DFT results

Y3AuC [Pnma, No. 62] by r²SCAN -> nearest neighbours (Y–C) 2.47 Å, nearest neighbours (Y–Au) 2.94 Å
BaIn2Se2S2 [Cccm, No. 66] by r²SCAN+rVV10 -> nearest neighbours (In–S) 2.45 Å, nearest neighbours (In–Se) 2.60 Å, nearest neighbours (Ba–S) 3.28 Å
Ba2Pd3Sn [R-3m] by r²SCAN -> nearest neighbours (Pd–Sn) 2.82 Å, nearest neighbours (Ba–Pd) 3.23 Å
FeNi3 [C2/m, No. 12] by r²SCAN -> nearest neighbours (Ni–Ni) 2.45 Å, nearest neighbours (Fe–Fe) 2.48 Å
NaCa6TiSi4O16(O2) [P-1] by r²SCAN -> nearest neighbours (O–O) 1.34 Å, nearest neighbours (Si–O) 1.60 Å, nearest neighbours (Ti–O) 1.89 Å, nearest neighbours (Ca–O) 2.22 Å, nearest neighbours (Na–O) 2.31 Å
LiCrBO3 [P-1, No. 2] by r²SCAN+U -> nearest neighbours (B–O) 1.36 Å, nearest neighbours (Li–O) 1.88 Å, nearest neighbours (Cr–O) 2.04 Å
Y8Sb3Te4 [C2/m, No. 12] by r²SCAN+rVV10 -> nearest neighbours (Y–Sb) 3.00 Å, nearest neighbours (Y–Te) 3.04 Å
Tl3Mn2USe6 [C2/m, No. 12] by r²SCAN+rVV10 -> nearest neighbours (Mn–Se) 2.72 Å, nearest neighbours (U–Se) 2.76 Å, nearest neighbours (Tl–Se) 3.23 Å